When Ni₂SeS [No. 35] is calculated with DFT-r2SCAN, the volume of the unit cell (16 atoms) is 278.4 Å³. We ran r2SCAN+D3(BJ)-ATM on LaYBiTe [No. 8] and found that its cell volume is 260.2 Å³ and its number of atoms in the cell is 8.